Crystal	Space group	System	Theory	Result	measured
Zr2AuN	Cmcm	-	DFT-r2SCAN	unscreened intraband plasma energy 3.22 eV; lowest of the three principal unscreened plasma energies 2.58 eV; energy of the lowest-lying plasmon 14.67 eV; quasi-static Q_LSPR (−ε1/ε2) at 633 nm 0.06; solar-weighted absorptance of an optically thick sample 44 %; VLT (10 nm film) 24 %	-
MnMgP2O7	P21/c	-	r2SCAN+U	average partial charge on magnesium by Bader partitioning 1.78 e; average partial charge on manganese by Bader partitioning 1.62 e; average partial charge on phosphorus by Bader partitioning 3.90 e; average partial charge on oxygen by Bader partitioning -1.60 e	-
La2Cu4Ga3Al	P-4m2	-	DFT-r2SCAN	atomic volume 18 A^3/atom	-
AlGa8In2	P4/mmm	-	DFT-r2SCAN	indium electric field gradient (Vzz) 0.76 ×10²¹ V/m²; electric field gradient asymmetry η at the indium nucleus 0.00; magnitude of the In quadrupole coupling constant 14.3 MHz; highest-frequency In NQR line 2.38 MHz; aluminum electric field gradient (Vzz) -0.55 ×10²¹ V/m²; electric field gradient asymmetry η at the aluminum nucleus 0.00	-
Al2Au2MgSr	P-3m1	-	DFT-r2SCAN	shear modulus of elasticity 37.3 GPa; Young's modulus 94.9 GPa; Poisson's ratio 0.27; D_calc 7.14 g/cm³; bulk modulus −V(∂P/∂V) 66.6 GPa; elastic anisotropy (universal index) 0.54	-
AuRu2Nb	P4/mmm	-	DFT-r2SCAN	magnitude of the Ru quadrupole coupling constant 40.3 MHz; highest-frequency Ru NQR line 11.6 MHz	-
BF6P	P213	(201) facet	r2SCAN+rVV10	surface energy γ 0.1 J m⁻²	-
Mo2BSn	P63/mmc	-	PET-OMat-S (machine-learned potential)	lowest optical phonon frequency at Γ (imaginary shown as negative) 68.26 cm^-1	-
CS2	P63/mmc	-	r2SCAN+D3(BJ)	D_calc 3.086 g/cm³; average distance from each atom to its closest neighbor 2.132 Å; a-axis length 2.789 Å; unit cell dimension c 12.17 Å; minimum pair distance r_min around C sites 2.132 Å	CS2 (phase not stated): density 1.5539 g/cm³ (157.5 K)
BaMg3(CO3)4	R32	at 600 K	DFT-r2SCAN	phonon frequency below which 50% of the heat is carried for a grain size of 100 nm 84 cm^-1; phonon frequency below which 90% of the heat is carried for a grain size of 100 nm 292 cm^-1	-
ZrSrN2	R-3m	-	DFT-PBEsol	lowest optical phonon frequency at Γ (imaginary shown as negative) 102.5 cm^-1; average lattice thermal conductivity at room temperature 8.001 W/m·K; lattice contribution to the thermal conductivity normal to the c axis at room temperature 8.076 W/m·K; c-axis lattice thermal conductivity at room temperature 7.851 W/m·K; κl,avg (300 K, no isotope scattering) 8.079 W/m·K	-
Zn2MoO7Te	P21	at 300 K	DFT-r2SCAN	lattice thermal conductivity along the a axis within a single 100 nm grain 1.4 W/m·K; b-axis lattice thermal conductivity of a single 100 nm grain 1.1 W/m·K; grain-interior phonon thermal conductivity parallel to c at 100 nm grain size 1.1 W/m·K	-
GdSi	Pnma	155Gd Mössbauer spectroscopy	DFT-r2SCAN	δ(Gd) relative to the SmPd3 source 0.46 mm/s; Gd Mössbauer quadrupole coupling constant e²qQ -1.96 mm/s; gadolinium electric field gradient (Vzz) -4.46 ×10²¹ V/m²; electric field gradient asymmetry η at the gadolinium nucleus 0.10	-
Al2CoY	Cmcm	-	DFT-PBEsol	atomic volume 17 A^3/atom	-
Ga4Sr	I4/mmm	-	DFT-r2SCAN	intraband plasma frequency Ωp 4.8 eV; ⟨v_F²⟩^(1/2) 1.03 ×10⁶ m/s; N(EF) for both spins 0.17 per eV per atom; λ 0.34; transport EPC parameter 0.36; median phonon energy weighted by α_tr²F(ω)/ω 10 meV	-
PuNaRbS3	P21/m	-	r2SCAN+rVV10	ΔE_hull 51 meV/atom; cohesive energy per atom 4.12 eV atom⁻¹; D_calc 4.59 g/cm³; formation energy with SOC -1.651 eV atom⁻¹	-